hybrid DFT (HSE06) gives magnesium on the copper site in Cu3S8Ta2Tl3 (space group C2, monoclinic) (site 4c at 0.13 0.25 0.68) (remark: further charges may be stable) a transition level above valence band (+1/0) of 2.31 eV, a transition level below conduction band (+1/0) of 0.30 eV, a transition level above valence band (0/-1) of 2.60 eV and a transition level below conduction band (0/-1) of 0.02 eV. r2SCAN+rVV10 with HSE06 band edges gives lithium on the cadmium site in ordered Mg0.4Cd0.6Se (space group I-4m2, tetragonal) (site 4e at 0 0 0.2) (remark: further charges may be stable) a transition level above valence band (0/-1) of 0.42 eV and a transition level below conduction band (0/-1) of 1.83 eV. hybrid DFT (HSE06) gives niobium on the silicon site in AsMgPSi (space group Cc, monoclinic) a transition level above valence band (+1/0) of 0.77 eV, a transition level below conduction band (+1/0) of 1.10 eV, a transition level above valence band (0/-1) of 1.74 eV and a transition level below conduction band (0/-1) of 0.12 eV. r2SCAN with HSE06 band edges predicts that strontium on the silver site in AgInO8W2 (space group P2/c, monoclinic) (remark: further charges may be stable) has a transition level above valence band (+1/0) of 2.80 eV and a transition level below conduction band (+1/0) of 0.72 eV. hybrid DFT (HSE06) gives S on O's site next to interstitial O in monoclinic HfO2 (space group P21/c) (remark: S_O–O_i(+6) has rearranged away from the named sites; S_O–O_i(+6) may not be converged; S_O–O_i(+4) has rearranged away from the named sites) a transition level above valence band (+6/+4) of 0.87 eV and a transition level below conduction band (+6/+4) of 4.82 eV. PBE0 gives a germanium monovacancy in alpha-quartz GeO2 (space group P3_121, trigonal) (remark: v_Ge(-4) may not be converged; v_Ge can rearrange into a lower defect) a transition level above valence band (-2/-4) of 4.99 eV. hybrid DFT (HSE06) gives antimony on the germanium site in Ag2GeMgS4 (space group I-4, tetragonal) a transition level above valence band (+1/0) of 1.51 eV, a transition level below conduction band (+1/0) of 0.92 eV, a transition level above valence band (0/-1) of 1.91 eV and a transition level below conduction band (0/-1) of 0.51 eV. DFT (r2SCAN) gives aluminum on the silicon site in Si4N2O5 glass (mean over sites) (remark: the same calculation in HSE06 failed its lab check in oxides; a learned potential made the glass) a transition level above valence band (0/-1) of 0.41 eV. hybrid DFT (HSE06) gives a hydrogen interstitial defect paired with a zirconium monovacancy in m-O2Zr (remark: the host may rearrange around v_Zr–H_i(0)) a transition level above valence band (0/-3) of 1.77 eV and a transition level below conduction band (0/-3) of 3.43 eV. r2SCAN+rVV10 with HSE06 band edges gives W vacancy in W3MoSe8 (space group P-6m2) (site 1a at 0 0 0) (remark: further charges may be stable) a transition level above valence band (+1/0) of 0.11 eV, a transition level below conduction band (+1/0) of 1.32 eV, a transition level above valence band (0/-1) of 0.54 eV, a transition level below conduction band (0/-1) of 0.89 eV, a transition level above valence band (-1/-2) of 0.75 eV and a transition level below conduction band (-1/-2) of 0.68 eV. hybrid DFT (HSE06) predicts that interstitial Bi in Bi3GaS6 (space group Cmc21) has a transition level above valence band (+3/+1) of 1.47 eV and a transition level below conduction band (+3/+1) of 0.67 eV. hybrid DFT (HSE06) gives F on O's site in K4SnO4 (space group P-1) (site 2i at 0.03 0.8 0.88) a transition level above valence band (+1/-1) of 3.26 eV and a transition level below conduction band (+1/-1) of 0.75 eV. r2SCAN with HSE06 band edges predicts that Mn on Cu's site in delafossite CuAlO2 (space group R-3m) has a transition level above valence band (+1/0) of 1.99 eV, a transition level below conduction band (+1/0) of 1.49 eV, a transition level above valence band (0/-1) of 3.23 eV and a transition level below conduction band (0/-1) of 0.25 eV. DD-RSH-CAM gives a native hafnium interstitial in Hf2S6Ti (space group C2/m, monoclinic) (remark: further charges may be stable) a transition level above valence band (+4/+3) of 1.44 eV, a transition level below conduction band (+4/+3) of 0.08 eV, a transition level above valence band (+3/+2) of 1.47 eV, a transition level below conduction band (+3/+2) of 0.04 eV, a transition level above valence band (+2/+1) of 1.50 eV and a transition level below conduction band (+2/+1) of 0.02 eV. hybrid DFT (HSE06) predicts that a sulfur monovacancy in AgDy3GeS7 (space group P6_3, hexagonal) (site 6c at 0.1 0.58 0.65) (remark: further charges may be stable; 4f levels left out) has a transition level above valence band (+2/0) of 1.00 eV and a transition level below conduction band (+2/0) of 1.93 eV. DD-RSH-CAM gives Nb on W's site in ScWN3 (space group R3c) a transition level above valence band (+3/-1) of 1.01 eV and a transition level below conduction band (+3/-1) of 1.37 eV.